r²SCAN with HSE06 band edges gives the N_O defect in SrCu2O4 in I41/a (in equilibrium with the host's decomposition products) a formation energy with Fermi level at valence band top (charge 0) of 3.83 eV and a formation energy with Fermi level at valence band top (charge -1) of 6.21 eV. r²SCAN+rVV10 with HSE06 band edges gives the V_Se defect in BaYAgSe3 in Cmcm (Wyckoff site 8f, x = 0, y = 0.36, z = 0.05, optimal growth conditions for forming this defect) (remark: further charges may be stable) a formation energy with Fermi level at valence band top (charge +2) of 1.01 eV, a formation energy with Fermi level at valence band top (charge +1) of 1.68 eV and a formation energy with Fermi level at valence band top (charge 0) of 2.71 eV. r²SCAN+rVV10 with HSE06 band edges predicts that As on Se's site in BiIn2Se4 in P4/nnc (in the growth that favours it most) has a formation energy with Fermi level at valence band top (charge -1) of 1.70 eV. r²SCAN with HSE06 band edges gives the Cr_Mg defect in Li4Ca2MgSi2N6 in C2/m (under the most favorable growth conditions for the defect) (remark: further charges may be stable) a formation energy with Fermi level at valence band top (charge +4) of -1.54 eV, a formation energy with Fermi level at valence band top (charge +3) of -2.16 eV, a formation energy with Fermi level at valence band top (charge +2) of -1.63 eV, a formation energy with Fermi level at valence band top (charge +1) of -1.02 eV, a formation energy with Fermi level at valence band top (charge 0) of 0.45 eV and a formation energy with Fermi level at valence band top (charge -1) of 4.82 eV. r²SCAN with HSE06 band edges gives the O_i defect in PbTi3O7 in P21/m (under the most favorable growth conditions for the defect) (remark: further charges may be stable) a formation energy with Fermi level at valence band top (charge 0) of 2.43 eV, a formation energy with Fermi level at valence band top (charge -1) of 4.05 eV and a formation energy with Fermi level at valence band top (charge -2) of 5.22 eV. r²SCAN+rVV10 with HSE06 band edges predicts that the Ni_In defect in AgIn3P2Se2 in P-4m2 (1d site at (0, 0, 0.5), at the chemical potential limit giving the lowest defect formation energy) (remark: further charges may be stable) has a formation energy with Fermi level at valence band top (charge -1) of 2.50 eV, a formation energy with Fermi level at valence band top (charge -2) of 3.65 eV and a formation energy with Fermi level at valence band top (charge -3) of 5.22 eV. r²SCAN with HSE06 band edges gives the Al_Si defect in CaMgSi2O6 in C2/c (under the most favorable growth conditions for the defect) a formation energy with Fermi level at valence band top (charge +1) of 2.25 eV, a formation energy with Fermi level at valence band top (charge 0) of 2.39 eV and a formation energy with Fermi level at valence band top (charge -1) of 4.07 eV. r²SCAN+rVV10 with HSE06 band edges predicts that the H_i defect in Ag2ZnSiTe4 in I-4 (under the most favorable growth conditions for the defect) has a formation energy with Fermi level at valence band top (charge +1) of 1.18 eV and a formation energy with Fermi level at valence band top (charge -1) of 2.23 eV. r²SCAN+rVV10 with HSE06 band edges predicts that the Al_Sn defect in CdSnAsP in I212121 (under the most favorable growth conditions for the defect) has a formation energy with Fermi level at valence band top (charge +1) of 1.39 eV, a formation energy with Fermi level at valence band top (charge 0) of 0.88 eV and a formation energy with Fermi level at valence band top (charge -1) of 0.91 eV. r²SCAN+rVV10 with HSE06 band edges predicts that the La_Hg defect in ordered Mg0.5Hg0.5Te in I-42d (under the most favorable growth conditions for the defect) has a formation energy with Fermi level at valence band top (charge +1) of 0.66 eV and a formation energy with Fermi level at valence band top (charge -1) of 3.62 eV. r²SCAN with HSE06 band edges predicts that S on Cd's site in CdBeS2 in Pna21 (in the growth that favours it most) has a formation energy with Fermi level at valence band top (charge +2) of 0.92 eV, a formation energy with Fermi level at valence band top (charge +1) of 1.11 eV, a formation energy with Fermi level at valence band top (charge 0) of 2.08 eV, a formation energy with Fermi level at valence band top (charge -1) of 4.00 eV and a formation energy with Fermi level at valence band top (charge -2) of 6.21 eV. r²SCAN with HSE06 band edges predicts that the In_Ba defect in orthorhombic Ba2In2O5 (under the most favorable growth conditions for the defect) has a formation energy with Fermi level at valence band top (charge +1) of -0.42 eV, a formation energy with Fermi level at valence band top (charge 0) of 1.75 eV and a formation energy with Fermi level at valence band top (charge -1) of 4.38 eV. r²SCAN with HSE06 band edges gives Sm on Sc's site in zircon-type ScPO4 in I41/amd (in the growth that favours it most) a formation energy with Fermi level at valence band top (charge 0) of 0.79 eV. r²SCAN with HSE06 band edges predicts that Dy on Nd's site in NdGa3(BO3)4 in R32 (in the growth that favours it most) (remark: further charges may be stable) has a formation energy with Fermi level at valence band top (charge 0) of -0.02 eV. r²SCAN+rVV10 with HSE06 band edges predicts that the V_Cd defect in ordered Mg0.2Cd0.8Te in R3m (Wyck. 3a, frac. coords. 0 0 0.2, most defect-favoring growth limit) has a formation energy with Fermi level at valence band top (charge -2) of 2.97 eV. r²SCAN with HSE06 band edges gives a Ho substitutional on Ag in Ag3Cu3P2S8 in P1 (at (0.48, 0.3, 0.49) on Wyckoff site 1a, growth optimized to form this defect) a formation energy with Fermi level at valence band top (charge +2) of 0.52 eV, a formation energy with Fermi level at valence band top (charge +1) of 1.66 eV, a formation energy with Fermi level at valence band top (charge 0) of 2.88 eV, a formation energy with Fermi level at valence band top (charge -1) of 5.22 eV and a formation energy with Fermi level at valence band top (charge -2) of 7.09 eV. r²SCAN with HSE06 band edges predicts that C on N's site in Ba4TiN4 in P-1 (site 2i at 0.08 0.64 0.14, in equilibrium with the phases into which the crystal would decompose) has a formation energy with Fermi level at valence band top (charge +1) of 3.98 eV, a formation energy with Fermi level at valence band top (charge 0) of 4.54 eV and a formation energy with Fermi level at valence band top (charge -1) of 5.52 eV. r²SCAN with HSE06 band edges gives the H_i defect in tetragonal ErPO4 (under the most favorable growth conditions for the defect) (remark: further charges may be stable) a formation energy with Fermi level at valence band top (charge +1) of -1.73 eV, a formation energy with Fermi level at valence band top (charge 0) of 4.12 eV and a formation energy with Fermi level at valence band top (charge -1) of 8.09 eV. r²SCAN with HSE06 band edges gives the La_Sr defect in Sr3Ga2P4 in C2/c (Wyckoff position 4e (0, 0.1, 0.25), at the chemical potential limit most favorable to the defect) a formation energy with Fermi level at valence band top (charge +1) of -0.33 eV. r²SCAN+rVV10 with HSE06 band edges gives Se vacancy in Mg3HgSe4 in Pmn21 (site 2a at 0 0.18 0.37, in the growth that favours it most) (remark: further charges may be stable) a formation energy with Fermi level at valence band top (charge +2) of -0.20 eV and a formation energy with Fermi level at valence band top (charge 0) of 2.25 eV. r²SCAN+rVV10 with HSE06 band edges gives the Mg_Hg defect in Mg2HgTe3 in Cc (under the most favorable growth conditions for the defect) a formation energy with Fermi level at valence band top (charge 0) of -0.03 eV. r²SCAN+rVV10 with HSE06 band edges predicts that F on Se's site in SrAl2Se4 in Cccm (site 8l at 0.24 0.92 0, in the growth that favours it most) has a formation energy with Fermi level at valence band top (charge +1) of -0.55 eV, a formation energy with Fermi level at valence band top (charge 0) of 2.08 eV and a formation energy with Fermi level at valence band top (charge -1) of 4.79 eV. r²SCAN+rVV10 with HSE06 band edges predicts that the Te_I defect in α-TiNI in Pmmn (in equilibrium with the host's decomposition products) (remark: further charges may be stable) has a formation energy with Fermi level at valence band top (charge +1) of 1.28 eV, a formation energy with Fermi level at valence band top (charge 0) of 1.72 eV and a formation energy with Fermi level at valence band top (charge -1) of 2.09 eV. r²SCAN with HSE06 band edges predicts that the H_i defect in α-Ga4GeO8 in C2/m (under the most favorable growth conditions for the defect) has a formation energy with Fermi level at valence band top (charge +1) of -2.14 eV and a formation energy with Fermi level at valence band top (charge -1) of 5.70 eV. r²SCAN with HSE06 band edges predicts that the Mg_Y defect in YWN3 in P21/m (in equilibrium with the host's decomposition products) has a formation energy with Fermi level at valence band top (charge +3) of 1.88 eV, a formation energy with Fermi level at valence band top (charge +2) of 2.79 eV, a formation energy with Fermi level at valence band top (charge +1) of 3.89 eV and a formation energy with Fermi level at valence band top (charge -1) of 4.24 eV. r²SCAN with HSE06 band edges gives the V_F defect in BaGa(BO3)F2 in P63/m (under the most favorable growth conditions for the defect) a formation energy with Fermi level at valence band top (charge +1) of -3.56 eV, a formation energy with Fermi level at valence band top (charge 0) of 1.65 eV and a formation energy with Fermi level at valence band top (charge -1) of 6.44 eV. r²SCAN with HSE06 band edges predicts that the N_O defect in KScO2 in R-3m (under the most favorable growth conditions for the defect) has a formation energy with Fermi level at valence band top (charge +3) of -0.42 eV, a formation energy with Fermi level at valence band top (charge +2) of 0.00 eV, a formation energy with Fermi level at valence band top (charge +1) of 1.01 eV, a formation energy with Fermi level at valence band top (charge 0) of 2.33 eV and a formation energy with Fermi level at valence band top (charge -1) of 4.49 eV. r²SCAN with HSE06 band edges gives vanadium at the silicon position in SiC in P3m1 (1b site (1/3, 2/3, 0.6), under the growth conditions most favorable for the defect) a formation energy with Fermi level at valence band top (charge +1) of 1.23 eV, a formation energy with Fermi level at valence band top (charge 0) of 2.75 eV and a formation energy with Fermi level at valence band top (charge -1) of 5.04 eV. r²SCAN with HSE06 band edges predicts that Si on As's site in quartz-type BAsO4 in P3121 (in the growth that favours it most) (remark: further charges may be stable) has a formation energy with Fermi level at valence band top (charge 0) of 1.77 eV and a formation energy with Fermi level at valence band top (charge -1) of 3.92 eV. r²SCAN+rVV10 with HSE06 band edges predicts that the As_Se defect in antifluorite Na2Se (under the most favorable growth conditions for the defect) has a formation energy with Fermi level at valence band top (charge +2) of 0.38 eV, a formation energy with Fermi level at valence band top (charge +1) of 0.21 eV, a formation energy with Fermi level at valence band top (charge 0) of 0.87 eV and a formation energy with Fermi level at valence band top (charge -1) of 2.75 eV. r²SCAN+rVV10 with HSE06 band edges predicts that the Sn_In defect in Ba2InSbSe5 in Cmc21 (under the most favorable growth conditions for the defect) (remark: further charges may be stable; By its imaginary polar vibration the perfect crystal would distort at 0 K, and these numbers are for the undistorted form) has a formation energy with Fermi level at valence band top (charge +1) of -0.65 eV, a formation energy with Fermi level at valence band top (charge 0) of 0.45 eV and a formation energy with Fermi level at valence band top (charge -1) of 1.50 eV. r²SCAN+rVV10 with HSE06 band edges gives the F_O defect in α-SnO (under the most favorable growth conditions for the defect) (remark: further charges may be stable) a formation energy with Fermi level at valence band top (charge +1) of 0.29 eV and a formation energy with Fermi level at valence band top (charge 0) of 0.55 eV.